DFT results

Task: estimate the r²SCAN+rVV10 result for Ba2PtAs3 (Fmmm).
Answer: energy above the ground-state hull 77 meV atom⁻¹, cohesive energy (E_coh) 4.32 eV per atom, density of states at the Fermi level 0.43 per eV per atom, unenhanced Sommerfeld coefficient γ 6.06 mJ/(mol K²), ρ 7.09 g/cc and formation energy with SOC -1.017 eV per atom